When hexagonal NbReS4 (space group P-6m2, no. 187) is calculated with LDA, the unit cell volume is 103.1 Å³, the number of atoms in the cell is 6 and the volume per atom is 17.19 Å³. We ran MACE-MPA-0+D3(BJ) (machine-learned potential) on tetragonal CsBiZr2O6 (space group P4/mmm, no. 123) and found that its unit cell volume is 148.1 Å³ and its number of formula units Z is 1. We ran r2SCAN on trigonal Li2MgO2 (space group P-3m1, no. 164) and found that its unit cell volume (Z = 1) is 42.05 Å³. We ran TM on tetragonal Ir2CuAl (space group P4mm, no. 99) and found that its unit cell volume (Z = 1) is 52.38 Å³ and its volume per atom is 13.10 Å³. When rhombohedral KNa4CuSb2 (space group R-3m, no. 166) is calculated with SevenNet-0 (machine-learned potential), the unit cell volume (hexagonal axes, 24 atoms) is 694.2 Å³ and the volume per atom is 28.92 Å³. We ran SCAN on orthorhombic NaO4Cl and found that its unit cell volume is 304.8 Å³ and its number of formula units Z is 4. We ran LDA on GeSSe (space group P3m1) and found that its unit cell volume is 120.1 Å³ and its number of formula units Z is 2. We ran PBE+D3 on Zr2Co (space group I4/mcm) and found that its unit cell volume (12 atoms) is 212.2 Å³ and its volume per atom is 17.68 Å³. We ran PBEsol on tetragonal Cd2TiO4 (space group P4_322, no. 95) and found that its unit cell volume is 363.6 Å³, its number of atoms in the cell is 28 and its volume per atom is 12.99 Å³. When monoclinic SnSi3O8 (space group C2/m, no. 12) is calculated with PBEsol, the unit cell volume is 211.9 Å³ and the number of formula units Z is 2. We ran r2SCAN on cubic NaCu6Ta8O24 (space group Pm-3, no. 200) and found that its unit cell volume is 436.4 Å³ and its number of atoms in the cell is 39. When tetragonal ZrPd8 (space group I4/mmm, no. 139) is calculated with GFN1-xTB (tight binding), the unit cell volume is 298.4 Å³ and the number of formula units Z is 2. We ran r2SCAN on La4SiN2 (space group Cmcm) and found that its unit cell volume is 646.0 Å³ and its number of atoms in the cell is 28. We ran HSE06 on monoclinic Sr2Zr3O8 (space group C2/m, no. 12) and found that its unit cell volume is 398.5 Å³ and its number of atoms in the cell is 26. When HfPt3Zr4N2 (space group Fmmm) is calculated with PBEsol, the unit cell volume is 652.8 Å³ and the number of formula units Z is 4. When monoclinic ordered SnS0.25Se1.75 (space group Pm, no. 6) is calculated with PBE+D3(BJ), the unit cell volume is 302.8 Å³, the number of atoms in the cell is 12 and the volume per atom is 25.23 Å³. When rhombohedral Ba2TiTaS6 (space group R-3m, no. 166) is calculated with r2SCAN, the unit cell volume (hexagonal axes, 60 atoms) is 1396 Å³. We ran r2SCAN on orthorhombic LaPt5Si2 (space group Immm, no. 71) and found that its unit cell volume is 272.8 Å³ and its number of atoms in the cell is 16. When tetragonal ZrTa2C3 (space group I4/mmm, no. 139) is calculated with PBEsol, the unit cell volume (12 atoms) is 137.5 Å³. When rhombohedral GaGeSb (space group R-3m, no. 166) is calculated with PET-OMAD-S (machine-learned potential), the unit cell volume (hexagonal axes) is 482.5 Å³ and the number of atoms in the cell is 18. When trigonal MgScHf (space group P3m1, no. 156) is calculated with PET-MAD-S 1.6 (machine-learned potential), the unit cell volume is 70.09 Å³ and the number of atoms in the cell is 3. When orthorhombic HfRuNiZn (space group Pmmm, no. 47) is calculated with rSCAN, the unit cell volume is 56.86 Å³ and the number of atoms in the cell is 4. When Nb2Sn3 (space group Cmce) is calculated with PBEsol, the unit cell volume is 836.7 Å³ and the number of formula units Z is 8. When face-centered cubic barium is calculated with PBEsol, the unit cell volume (4 atoms) is 233.2 Å³.